r2SCAN+U+rVV10 run on MoOI2 (C2/m, #12) finished: average Bader charge of Mo = 1.80 e, average Bader charge of O = -1.06 e, average Bader charge of I = -0.37 e
r²SCAN run on Ti4Ni3Ru intermetallic (P4/mmm, #123) finished: largest local spin moment inside an integration sphere = 0.63 Bohr magnetons
r²SCAN run on NiCo5Ge3 (nickel cobalt germanide) (P63/mcm, #193), under 4 GPa (remark: doubtful) finished: atomic volume = 11.2 Å³ per atom
r²SCAN run on BaSn2O5 (C2/m) finished: ΔHf = -2.14 eV/atom
r2SCAN+U run on Sr2Cu(OH)6 (strontium hexahydroxocuprate(II)) (P21/c, #14) finished: strontium electric field gradient (Vzz) = -3.48 ×10²¹ V/m², Sr-site field-gradient asymmetry parameter = 0.73, modulus of the strontium nuclear quadrupole coupling e²Qq/h = 25.6 MHz, highest nuclear quadrupole resonance frequency of strontium = 4.08 MHz, copper electric field gradient (Vzz) = -12.7 ×10²¹ V/m², Cu-site field-gradient asymmetry parameter = 0.06
r²SCAN run on V3W4Mo4 intermetallic (I4/mmm, #139) finished: bulk elastic modulus = 268 GPa
r²SCAN run on BaAl2 intermetallic (Fd-3m, #227) finished: Eliashberg coupling constant λ = 0.65, share of the total EPC constant due to the three lowest-frequency phonon branches = 17 %, superconducting critical temperature Tc = 3.6 K, anisotropic Tc = 3.6 K, critical temperature Tc estimated with McMillan's equation = 3.9 K, Tc (Allen-Dynes) = 4.0 K
r²SCAN run on Au2Zn2Sb (gold zinc antimonide) (I4/mmm, #139) finished: plasma frequency ωp = 6.79 eV, vF,rms = 9.72 ×10⁵ m/s, resistivity–mean free path product (ρλ) = 10.9 ×10⁻¹⁶ Ω m², ωp,min = 4.73 eV, max. plasma freq. = 7.61 eV, ρλ product along the best axis = 8.95 ×10⁻¹⁶ Ω m²